Simulation summary

With r2SCAN meta-GGA, we obtain for ScFeAl (space group Cmcm) a conventional cell volume of 388.6 Å³ and a number of atoms in the cell of 24. With r2SCAN meta-GGA, we obtain for AgBiZrS4 (space group Imma, no. 74) a conventional cell volume (28 atoms) of 680.7 Å³ and a volume per atom of 24.31 Å³. Calculations on NiAl2 (space group P-3m1, no. 164) with DFT (PBEsol) yield a conventional cell volume (3 atoms) of 40.44 Å³. With DFT (PBEsol), we obtain for YFe2Zn (space group R3m, no. 160) a conventional cell volume (hexagonal axes, Z = 3) of 198.0 Å³. With DFT (PBE), we obtain for In2GeSiO7 (space group Cm, no. 8) a conventional cell volume of 284.3 Å³ and a number of formula units Z of 2. Calculations on GdScO2 (space group R-3m, no. 166) with DFT (PBEsol) yield a conventional cell volume (hexagonal axes) of 203.6 Å³ and a number of atoms in the cell of 12. Calculations on Hf3Co (space group Imm2, no. 44) with r2SCAN meta-GGA yield a conventional cell volume (Z = 2) of 154.0 Å³ and a volume per atom of 19.25 Å³. Calculations on ordered MgS0.4Se0.4Te0.2 (space group R3m, no. 160) with PET-OMat-S+D3(BJ) (machine-learned potential) yield a conventional cell volume (hexagonal axes, 30 atoms) of 768.7 Å³. Calculations on antiperovskite La3AlC with OFR2 yield a conventional cell volume of 137.7 Å³ and a number of formula units Z of 1. With PBEsol+D3, we obtain for Rb2ClF (space group P4/mmm) a conventional cell volume of 117.8 Å³ and a number of atoms in the cell of 4. With r2SCAN meta-GGA, we obtain for BaAl2Te4 (space group I422, no. 97) a conventional cell volume of 505.1 Å³, a number of atoms in the cell of 14 and a volume per atom of 36.08 Å³. Calculations on PrOs4P12 (space group Im-3) with MACE-MPA-0 (machine-learned potential) yield a conventional cell volume (34 atoms) of 532.9 Å³. Calculations on BaSiCO (space group P3m1) with DFT (PBEsol) yield a conventional cell volume of 63.70 Å³, a number of formula units Z of 1 and a volume per atom of 15.93 Å³. With DFT (PBEsol), we obtain for Ca2PtAu (space group Amm2) a conventional cell volume of 185.8 Å³ and a number of atoms in the cell of 8. Calculations on Cu2MgO4 (space group P-1, no. 2) with DFT-LDA yield a conventional cell volume (Z = 1) of 74.83 Å³ and a volume per atom of 10.69 Å³. With r2SCAN meta-GGA, we obtain for δ-AuSn (space group P63/mmc, no. 194) a conventional cell volume of 92.00 Å³ and a number of atoms in the cell of 4.